Calculated properties

Ce2NBr3 (I4_1/a) by r2SCAN+U → Br 4p PDOS per atom integrated over occupied states 5.4, occupied Br 4p band center relative to the valence band maximum -3.57 eV